DFT results

La₃MoO₆ (R-3, No. 148), 300 K | r2SCAN+U | cutoff frequency for 50% of the phonon heat transport: 45 cm^-1 | cutoff frequency for 90% of the phonon heat transport: 121 cm^-1
α-sodium manganese dioxide, 600 K | r2SCAN+U | cutoff frequency for 50% of the phonon heat transport: 158 cm^-1 | cutoff frequency for 90% of the phonon heat transport: 451 cm^-1